Simulation summary

PBEsol run on yttrium bismuthide (space group #225), in the unit cell of YSb finished: DOS within ~0.2 eV of EF = 0.152 states/eV per atom, mean carrier speed at the Fermi energy = 8.036 10⁵ m/s, G_VRH = 36.64 GPa, Hill-averaged Young's modulus = 94.70 GPa, single-crystal elastic constant C11 = 188.9 GPa, single-crystal elastic constant C12 = 19.46 GPa
PBE run on cubic magnesium stannide (remark: doubtful) finished: DOS within ~0.2 eV of EF = 0.080 states/eV per atom